Calculated properties

formula & space group & method & result \\
\hline
nickel monoaluminide (NiAl) & R$\bar{3}$m & PET-OMAD-S (machine-learned potential) & unit cell volume (hexagonal axes, 6 atoms) 70.41 Å³ \\
MgRh2RuO6 & R3 & r²SCAN & unit cell volume (hexagonal axes, 30 atoms) 314.7 Å³; volume per atom 10.49 Å³ \\